[r2SCAN] Sr2LuIrO6 (P21/c): logarithmic volume derivative of the magnetic moment = 0.05, bulk modulus of elasticity = 159 GPa
[r2SCAN] KCd₂AlF₈ (P2/m): electron DOS effective mass = 0.56 m₀, effective density of states for electrons at T = 300 K = 1e+19 cm^-3, energy distance from the lowest conduction band to the next = 2.85 eV, mh* = 3.2 m₀, mdh* = 6.2 m₀, valence band effective density of states Nv at 300 K = 3.9e+20 cm^-3
[HSE06] rock-salt TaC (Fm-3m), -1.5% biaxial strain in the (110) plane, other dimensions held (remark: without LO-TO splitting): ω_max(Γ) = 623 cm⁻¹
[r2SCAN] silver: Ag–Ag nearest-neighbor distance = 2.90 Å
[derived from the RPA on the volume (on r2SCAN's orbitals)] Fe₇Ni₅ (P4/mmm): mass density ρ within the random phase approximation (RPA) = 8.12 g/cc
[LDA] ordered GeAs₀.₂₅P₀.₇₅ (I4mm), pressurized to 9 GPa: volume = 16 Å³ per atom
[r2SCAN with HSE06 band edges] ZrCr₂ on AlGaAs₂(110) (remark: this method failed its lab check): n-type Schottky barrier height = 0.72 eV, p-type Schottky barrier height = 1.02 eV
[r2SCAN] Ba₈Zr₃Sb₄O₂₄ (I4/mmm): energy above the convex hull = 0.0 meV atom⁻¹, cohesive energy (E_coh) = 5.72 eV/atom, density = 6.52 g/cc, formation energy with SOC = -2.853 eV/atom
[PBEsol] Zn7Al3 (C2/m): density of states within about 0.2 eV of the Fermi energy = 0.299 states/eV per atom
[r2SCAN + spin-orbit coupling] TlPt₂S₃ (P3̄m1), holes (remark: The undoped crystal's own electrons and holes change the coefficient by 10 μV/K or more up to 10¹⁹ per cm³ at 900 K, and the second set's often at heavier doping and lower temperature too. Those values hang on the gap, and on giving electrons and holes the same relaxation time. r2SCAN usually makes a gap too narrow. HSE06 gives these bands a gap of 1.51 eV): thermoelectric power at 900 K and a carrier density of 1e+18 cm⁻³ = 227 μV/K, thermoelectric power at 900 K and a carrier density of 1e+19 cm⁻³ = 531 μV/K, thermoelectric power at 900 K and a carrier density of 1e+20 cm⁻³ = 347 μV/K, thermoelectric power at 900 K and a carrier density of 1e+21 cm⁻³ = 155 μV/K
[r2SCAN+U] TlSrNpBr₆ (P3̄1c): average net Bader charge per Tl atom = 0.75 e, average net Bader charge per Sr atom = 1.60 e, average net Bader charge per Np atom = 2.01 e, average net Bader charge per Br atom = -0.73 e
[r2SCAN] Mg₂ZnAl₂ (P4/mbm): minimum Zn–Al interatomic distance = 2.54 Å, minimum Mg–Al interatomic distance = 2.86 Å